Simulation summary

C3H5CuIN3S (P21/c, #14)
functional: r2SCAN+rVV10
elastic constant (C44): 0.8 GPa
elastic constant (C55): 8.4 GPa
elastic constant (C66): 14.2 GPa
elastic constant (C15): -1.5 GPa
elastic constant (C25): 1.8 GPa
elastic constant (C35): -7.9 GPa

Ga2ZnCo2 (P4/mbm, #127)
functional: r²SCAN
plasma frequency: 3.63 eV
rms Fermi velocity: 5.40 ×10⁵ m/s
resistivity times mean free path: 23.9 ×10⁻¹⁶ Ω m²
lowest plasma frequency: 3.40 eV
highest plasma frequency: 4.07 eV
resistivity times mean free path along best axis: 18.8 ×10⁻¹⁶ Ω m²

Pt2Tm (Fd-3m, #227)
functional: r²SCAN
remark: metallic, and in good metals electrons carry most of the heat
bulk over shear modulus: 2.27
longitudinal sound speed: 4.18 km/s
transverse sound speed: 2.20 km/s
mean sound speed: 2.46 km/s
Debye temperature: 278 K
minimum lattice thermal conductivity: 0.69 W/(m K)

Zn3CuCa (Cmcm, #63)
functional: r²SCAN
states at the Fermi level per eV per atom of its element (Ca 3d): 0.57
states at the Fermi level per eV per atom of its element (Cu 3d): 0.082
states at the Fermi level per eV per atom of its element (Zn 3d): 0.007

Cu9SrSi4 (I4/mcm, #140)
functional: r²SCAN
remark: metallic, and in good metals electrons carry most of the heat
bulk over shear modulus: 1.75
longitudinal sound speed: 5.93 km/s
transverse sound speed: 3.38 km/s
mean sound speed: 3.75 km/s
Debye temperature: 470 K
minimum lattice thermal conductivity: 1.2 W/(m K)

AlNi6B3 (Cmc21, #36)
functional: r²SCAN
plasma frequency: 2.63 eV
rms Fermi velocity: 2.53 ×10⁵ m/s
resistivity times mean free path: 20.0 ×10⁻¹⁶ Ω m²
lowest plasma frequency: 2.60 eV
highest plasma frequency: 2.65 eV
resistivity times mean free path along best axis: 19.2 ×10⁻¹⁶ Ω m²

Au5Ca2Si2 (P4/mmm, #123)
functional: r²SCAN
electrons per atom (filled shells, Au 5d): 9.7
band centre from the Fermi level (filled shells, Au 5d): -5.17 eV
electrons per atom (filled shells, Si 3p): 3.3
band centre from the Fermi level (filled shells, Si 3p): -4.21 eV

C20H16Cl6N4O4 (P-1, #2)
functional: r2SCAN+rVV10 shifted to the HSE06 gap
calculated onset above band gap: 0.01 eV
onset of direct absorption at 10 per μm: 2.55 eV
direct absorption at 589 nm: 0.00 per μm
efficiency of an ideal solar cell 0.5 μm thick by direct absorption: 19.9 %

Zn2MgS2Se (P3m1, #156)
functional: PBEsol
formation energy: -0.95 eV/atom

VBr3, sheet
functional: r²SCAN
work function: 6.02 eV

MgTi2O5 (magnesium dititanate) (Cmcm, #63), absolute temperature 300 K
functional: r²SCAN
cubic forces at classical thermal displacements percent of harmonic: 15
four phonon percent of heat carrying phonons scattering: 25
tunnelling percent of conductivity: 13

Pb2TeBr2 (R-3m, #166)
functional: LDA
bulk modulus: 25 GPa

ReCs3O4 (Imm2, #44)
functional: TASK
hole mass (harmonic mean over directions): 3.721 m_e

CaMg2Cu4 (I4/mmm)
functional: r²SCAN
mean Bader charge (Ca): 1.38 e
mean Bader charge (Mg): 1.49 e
mean Bader charge (Cu): -1.09 e

Ce3SiN5 (I4/mcm, #140)
functional: r²SCAN
nearest neighbours (Si–N): 1.74 Å
nearest neighbours (Ce–N): 2.31 Å

MgMnO5P (Cc, #9)
functional: r2SCAN+U and HSE06
static dielectric constant: 9.3

Co2BaGe2 (I4/mmm, #139), (100) facet, film 5.9 angstroms in thickness
functional: HSE06
calculated band gap: 0.00 eV

Am2PbSi2S8 (Cc, #9)
functional: r²SCAN
mean Bader basin volume (Pb): 25.4 Å³
mean Bader basin volume (Am): 20.7 Å³
mean Bader basin volume (Si): 5.4 Å³
mean Bader basin volume (S): 29.1 Å³

Sn3As4 (C2/m, #12)
functional: r2SCAN+rVV10
states at the Fermi level per eV per atom of its element (Sn 5s): 0.12
states at the Fermi level per eV per atom of its element (Sn 5p): 0.19
states at the Fermi level per eV per atom of its element (As 4s): 0.032
states at the Fermi level per eV per atom of its element (As 4p): 0.27

Mg3ZnO4 (Pm-3m), electrons
functional: r2SCAN with spin–orbit coupling
highest power factor over relaxation time (300 K): 2.3 ×10¹⁰ W/(m K² s)
highest power factor over relaxation time (600 K): 6.4 ×10¹⁰ W/(m K² s)
highest power factor over relaxation time (900 K): 12 ×10¹⁰ W/(m K² s)

Al3InSb4 (P-43m, #215), vacant Al site (Va_{Al}), growth conditions giving the lowest defect formation energy
functional: r2SCAN+rVV10 with HSE06 band edges
remark: further charges may be stable
formation energy with Fermi level in mid gap: 2.04 eV

Pt4Mg9Sc11 (Cmmm, #65)
functional: r²SCAN
mean Bader basin volume (Sc): 15.4 Å³
mean Bader basin volume (Mg): 19.8 Å³
mean Bader basin volume (Pt): 38.4 Å³

monoclinic zirconia(110) with a ruthenium(10-11) overlayer
functional: r2SCAN+rVV10 with HSE06 band edges
remark: this method failed a lab check: a barrier's change between two metals on one substrate
electron barrier: 1.90 eV
hole barrier: 3.30 eV

PdK2As2 (Cmcm, #63)
functional: r2SCAN with spin–orbit coupling
remark: The undoped crystal's own electrons and holes change the coefficient by 10 μV/K or more up to 10¹⁸ per cm³ at 600 K and up to 10¹⁹ at 900 K, and the second set's often at heavier doping and lower temperature too. Those values hang on the gap, and on giving electrons and holes the same relaxation time. r2SCAN usually makes a gap too narrow. HSE06 gives these bands a gap of 1.53 eV
undoped Seebeck coefficient (600 K): 107 μV/K
undoped Seebeck coefficient (900 K): 71 μV/K

Bi2GaZr6 (P-62m, #189)
functional: r²SCAN
interband ε2 (0.5 eV): 31
interband ε2 (0.75 eV): 35
interband ε2 (1 eV): 38
interband ε2 (1.25 eV): 32
interband ε2 (1.5 eV): 29
interband ε2 (2 eV): 21

IrB (iridium monoboride) (Cmcm, #63)
functional: HSE06
volume: 10.2 Å³/atom

MgRbH2F (P4/mmm, #123)
functional: PBEsol
elastic constant C13: 28.06 GPa
elastic constant C33: 109.5 GPa
elastic constant C44: 43.03 GPa
Poisson's ratio (Hill average): 0.187
longitudinal speed of sound in a polycrystal: 5.364 km/s
transverse speed of sound in a polycrystal: 3.328 km/s

FeCoCuF6 (P42nm, #102)
functional: r2SCAN+U
effective density of valence states at 300 K: 1e+21 per cm³
distance to the next valence band of its spin: 0.00 eV
distance to the valence top of the other spin: 1.03 eV

Sc2Sr3O6 (I4/mmm, #139), p-type conduction
functional: r2SCAN with spin–orbit coupling
Seebeck coefficient at 600 K (doping 1e+18 per cm³): 642 μV/K
Seebeck coefficient at 600 K (doping 1e+19 per cm³): 444 μV/K
Seebeck coefficient at 600 K (doping 1e+20 per cm³): 249 μV/K
Seebeck coefficient at 600 K (doping 1e+21 per cm³): 98 μV/K

Al3AuRh2Zr3 (P-62m, #189), (10-10) facet, film 12.5 angstroms in thickness
functional: MS-B86bl
remark: doubtful: it includes the strain energy of another functional's geometry
surface energy: 2.07 J/m2

U3NaK4O12 (Im-3m, #229)
functional: HSE06
calculated gap of one spin: 4.23 eV

BeCdS2 (Pna21, #33), Cd self-interstitial (Cd_{i})
functional: r2SCAN with HSE06 band edges
transition level above valence band (+2/+1): 2.48 eV
transition level below conduction band (+2/+1): 1.12 eV
transition level above valence band (+1/0): 2.70 eV
transition level below conduction band (+1/0): 0.89 eV
transition level above valence band (0/-1): 3.09 eV
transition level below conduction band (0/-1): 0.51 eV